Q: What does DD-RSH-CAM with spin-orbit coupling give for Tl3AgI4 (space group Pmmn)?
A: The theoretical DD-RSH-CAM Eg(min. direct) − Eg(fundamental) is 0.12 eV.

Q: What does r2SCAN+rVV10 give for Li2Ga2TeS3 (space group C2)?
A: The average volume per atom is 21.8 Å³ per atom.